DFT results

With HSE06 with spin-orbit coupling where it matters, at 300 K, we obtain for As$_{2}$CaGaO$_{2}$ScZn (space group R3m) (carriers: electrons) an n-type DOS effective mass m$_{d}$* at the HSE06 level of 1.66 m0. With HSE06 with spin-orbit coupling where it matters, at 300 K, we obtain for cadmium germanium nitride (space group Pna2$_{1}$) an n-type DOS effective mass m$_{d}$* at the HSE06 level of 0.19 m0.